DFT results

Task: estimate the r²SCAN result for LaPd2PtP [P4/nmm, no. 129].
Answer: volume per atom 18.5 Å^3/atom

Task: estimate the DD-RSH-CAM result for a Mg substitutional on Ga in wurtzite gallium phosphide [P6_3mc, no. 186].
Answer: acceptor level (1-/0) above Ev 0.06 eV and acceptor level (1-/0) below Ec 2.23 eV
In experiments on GaP (F-43m), the defect level above the valence band is 60 meV (for Mg, acceptor, Ga site, low temperature). In experiments on GaP (zincblende, F-43m), the defect level above the valence band is 0.0599 eV (for Mg, acceptor, Ga site).

Q: What does r²SCAN give for Sm3RuO7 [Amm2, no. 38]?
A: The single-axis rms displacement u_rms (Sm, 0 K) is 0.033 Å, the single-axis rms displacement u_rms (Ru, 0 K) is 0.030 Å and the single-axis rms displacement u_rms (O, 0 K) is 0.058 Å.

Task: estimate the r²SCAN result for Gd2Co2I [P-6m2, no. 187].
Answer: Vzz(Gd) 1.21 ×10²¹ V/m², EFG asymmetry (Gd) 0.00, Gd quadrupolar coupling constant CQ (absolute value) 37.1 MHz, highest NQR transition frequency for Gd 18.5 MHz, Vzz(I) 14.5 ×10²¹ V/m² and EFG asymmetry (I) 0.00

Q: What does r²SCAN+rVV10 shifted to the HSE06 gap give for Cs2Na2NpSe4 [C2/m, no. 12]?
A: The long-wavelength refractive index is 2.13, the ε∞ is 4.54, the refractive index at a wavelength of 589 nm is 2.29, the birefringence Δn at long wavelengths is 0.137, the birefringence (λ = 589 nm) is 0.231 and the direct absorption onset at α = 1 μm⁻¹ is 2.40 eV.

Q: What does r²SCAN give for a neutral O vacancy (on the site with bonds of Hf 2.04, Hf 2.05, Hf 2.14 Å) in HfO2 (monoclinic, charge 0) (remark: this method missed its lab check)?
A: The formation energy referenced to half an isolated O2 molecule is 6.85 eV.

Task: estimate the r²SCAN+U result for Bi2Cu5B4O14 [P-1].
Answer: volume per atom 11.9 Å^3/atom

Task: estimate the r²SCAN result for Sc2Ni9Sn [P4/mmm].
Answer: total spin magnetic moment with spin-orbit coupling 1.32 μB per formula unit